Simulation summary

* NbSi (niobium silicide) (Pnma): r²SCAN mean surface energy of the equilibrium shape 1.54 J/m², share of the equilibrium shape on its main form of face 44 %, flatness of the equilibrium shape 1.089, elongation of the equilibrium shape 1.26, sphericity of the equilibrium shape 0.90, formation energy of a 5 nm particle -0.394 eV per atom
* NaCa₃MgOs₂Si₂ (P4/nmm): r²SCAN+rVV10 mean surface energy of the equilibrium shape 0.57 J/m², share of the equilibrium shape on its main form of face 67 %, flatness of the equilibrium shape 4.02, elongation of the equilibrium shape 1
* CuAlTa₄Te₄ (copper aluminum tantalum telluride) (P422): r²SCAN+rVV10 mean surface energy of the equilibrium shape 0.34 J/m², share of the equilibrium shape on its main form of face 86 %, flatness of the equilibrium shape 1, elongation of the equilibrium shape 4.54, sphericity of the equilibrium shape 0.68, formation energy of a 5 nm particle -0.230 eV per atom
* LaRu₂GeN (Cmcm): r²SCAN mean surface energy of the equilibrium shape 1.471 J/m², share of the equilibrium shape on its main form of face 59 %, flatness of the equilibrium shape 1, elongation of the equilibrium shape 1.2, sphericity of the equilibrium shape 0.93, formation energy of a 5 nm particle -0.517 eV per atom
* Rb₃SbTe₃ (P2₁3): r²SCAN+rVV10 mean surface energy of the equilibrium shape 0.25 J/m², share of the equilibrium shape on its main form of face 50 %, flatness of the equilibrium shape 1, elongation of the equilibrium shape 1, sphericity of the equilibrium shape 0.94, formation energy of a 5 nm particle -0.852 eV per atom
* BaZnO₂ (barium zinc oxide) (P3₁21): r²SCAN mean surface energy of the equilibrium shape 0.91 J/m², share of the equilibrium shape on its main form of face 22 %, flatness of the equilibrium shape 1.16, elongation of the equilibrium shape 1, sphericity of the equilibrium shape 0.97, formation energy of a 5 nm particle -2.144 eV per atom
* Zr₂HSe (P4/nmm), face: (0 0 1): r²SCAN+rVV10 mean surface energy of the equilibrium shape 0.75 J/m², share of the equilibrium shape on its main form of face 65 %, flatness of the equilibrium shape 3.64, elongation of the equilibrium shape 1, sphericity of the equilibrium shape 0.69, formation energy of a 5 nm particle -0.845 eV per atom
* La₂GaGe₂ (lanthanum gallium germanide) (Immm): r²SCAN+rVV10 mean surface energy of the equilibrium shape 0.96 J/m², share of the equilibrium shape on its main form of face 29 %, flatness of the equilibrium shape 1.205, elongation of the equilibrium shape 1.15, sphericity of the equilibrium shape 0.94, formation energy of a 5 nm particle -0.611 eV per atom